Calculated properties

crystal; symmetry; case; method; remark; result
Si13.4Al11.6Hf10.2O64.7 glass; -; -; r²SCAN+rVV10; a learned potential made the glass; "electronic dielectric constant 2.95; total static dielectric constant 8.86"
Al5 As1 Ga1 P5; No. 6; tellurium on the phosphorus site (TeP) (site 1 of 5), on 1 of 10 sublattice sites; r2SCAN; -; "unit-cell parameter a 6.808 angstrom; b-axis length 3.929 angstrom; lattice parameter c 9.609 angstrom; average of the 4 shortest interatomic distances from the doping site 2.679 angstrom; relative variation of the volume per atom 2.578 %"
Bi(0001) on a HfC(110) substrate; -; -; r²SCAN+rVV10; -; vertical distance across the interface 1.89 angstrom
Ca1 Mg8 Ni4; No. 139; -; r2SCAN; -; "position of the reflectivity dip 610 nm; reflectivity at the dip 54 %"
Co3 Ir1 Ti4; No. 166; -; r2SCAN; -; "optical absorption per unit volume of a small spherical particle in water between 400 and 700 nm 7.5 μm²/μm³; optical absorption per unit volume of a small spherical particle in water between 700 and 1350 nm 4.9 μm²/μm³"
TaNb6W3; P21/m; -; r2SCAN; -; electronic density of states at the Fermi level N(EF) 0.95 per eV per atom
Bi2 Li1 Pt1; No. 164; -; r2SCAN; -; "NN Li–Pt separation 2.79 angstrom; NN Pt–Bi separation 2.82 angstrom"
Cu1 La8 Sn2; No. 12; -; r2SCAN; -; electronic density of states at the Fermi level N(EF) 0.96 per eV per atom
Eu2 O7 Ta1 Y1; No. 63; -; r2SCAN; -; "energy above the convex hull 34 meV/atom; E_coh 6.68 eV/atom; density ρ 7.61 g/cm^3; ΔHf (incl. SOC) -3.393 eV/atom"
Au4 Pd3 Sr2; No. 69; -; r2SCAN; -; "shortest Pd–Pd distance 2.75 angstrom; shortest Au–Au distance 2.78 angstrom; NN Sr–Au separation 3.20 angstrom"
Au2 Pd1 Pt4; No. 65; -; r2SCAN; -; "avg. Bader charge (Pd) 0.14 e; avg. Bader charge (Pt) -0.04 e; avg. Bader charge (Au) 0.02 e"
La1 Se2; No. 28; -; r2SCAN; -; "unit-cell parameter a 8.519 angstrom; b-axis length 4.273 angstrom; lattice parameter c 8.647 angstrom; density ρ 6.264 g/cm^3; mean distance to the closest neighbouring atom 2.931 angstrom"
SrIn2O4; Pnma; Sr on In's site, site 4c at 0.07 0.25 0.39; HSE06; -; "triple donor level (3+/2+) above Ev 0.13 eV; triple donor level (3+/2+) below Ec 3.36 eV; double donor level (2+/+) above Ev 0.28 eV; double donor level (2+/+) below Ec 3.21 eV; donor level (+/0) above Ev 0.74 eV; donor ionization energy (+/0) 2.75 eV"
InGeS3; C2/m; -; r²SCAN+rVV10; -; electron effective mass 0.34 m_0
Be2 Cs1 F8 Mo1; No. 148; -; r²SCAN+U; -; "avg. Bader charge (Cs) 0.95 e; avg. Bader charge (Be) 1.78 e; avg. Bader charge (Mo) 2.23 e; avg. Bader charge (F) -0.84 e"
Ta3Ga; P42/n; -; r2SCAN; -; net spin moment 0.00 μB/atom
As1 O5 S1; No. 2; -; r2SCAN; -; "energy above the convex hull 99 meV/atom; E_coh 3.98 eV/atom; density ρ 3.63 g/cm^3"
As1 F1 S1; No. 11; fluorine vacancy (VF); HSE06; further charges may be stable; "donor level (+/0) above Ev 1.35 eV; donor ionization energy (+/0) 2.09 eV; acceptor ionization energy (0/-) 2.42 eV; acceptor level (0/-) below Ec 1.02 eV"
CaB3O4(OH)3·H2O; No. 4; -; r2SCAN; -; ΔHf -2.07 eV/atom
Zn2InTeO6; C2/c; -; r2SCAN; -; V/N 12.7 A^3/atom
F3 Ga1 H3 N1; No. 39; -; r²SCAN and r²SCAN+rVV10; -; max. electronic part of the linear EO coefficient r 0.39 pm/V
Be1 Hg1 Te2; No. 33; -; r²SCAN+rVV10; -; "Be-site Vzz 0.037 ×10²¹ V/m²; beryllium electric field gradient (EFG) asymmetry parameter 0.14; unsigned quadrupole coupling constant (QCC) of Be 0.048 MHz; highest Be NQR frequency 0.024 MHz"
Ga2 S3; No. 36; temperature: 300 K; r²SCAN+rVV10; -; "frequency at which the normalised accumulated lattice thermal conductivity for 100 nm crystallites reaches 50% 52 cm^-1; frequency at which the normalised accumulated lattice thermal conductivity for 100 nm crystallites reaches 90% 155 cm^-1"
Br3 Si1; No. 148; under 1 GPa pressure; HSE06+D3; -; softest optical mode frequency at q = 0 (negative if unstable) 28.91 cm^-1